At the DFT-r2SCAN level, Rh2CdIn in R-3m, No. 166 shows a unit cell volume (hexagonal axes, 24 atoms) of 391.4 Å³ and a volume per atom of 16.31 Å³.